DFT results

r2SCAN+rVV10 gives Ag₂PuCl₆ (space group P2₁/c, No. 14) a magnetization of 0.20 T.

HSE predicts that Ta2TiIr (space group Fm-3m) has a formation energy of -0.4 eV/atom.

r2SCAN+rVV10 gives Fe₅Si (space group P3̄m1, No. 164) ((0001)-plane biaxial strain: +0.5%) (remark: doubtful) an energy difference ΔE with respect to the unstrained lattice of 0.641 meV atom⁻¹ and a ⟨σ∥⟩ (tension positive) of 1.895 GPa.

r2SCAN+rVV10 predicts that Ca₂MgSbAs (space group Cmc2₁, No. 36) has a C44 of 21.4 GPa, a C55 of 37.5 GPa and a C66 of 34.5 GPa.

PBEsol+DMFT gives ZnRhCo₂C (space group P4/mmm, No. 123) a highest long-lived on-site d-electron moment in the paramagnetic (PM) phase of 0.503 μ_B, a largest instantaneous d-electron local moment of 1.473 μ_B and a m*/m_band of 2.144.

r²SCAN gives W₂Co₃Rh₃ (space group Pm, No. 6) a bulk modulus B of 265 GPa.

r²SCAN gives Gd₂Ir₂Be (space group Immm, No. 71) a bare conduction-electron plasma energy Ep of 4.24 eV, a smallest eigenvalue of the unscreened plasma frequency tensor of 3.22 eV, a lowest volume plasmon energy Ep of 13.38 eV, a solar-weighted absorptance of an optically thick sample of 47 %, a daylight transmission at 10 nm thickness of 30 % and an energy width ΔE of the hyperbolic window of 0.00 eV.

r²SCAN gives the (113) surface of Ba2SrB18 (space group P4/mmm) (ending in 9 B over Ba2Sr) an E_surf of 2.0 J m-2.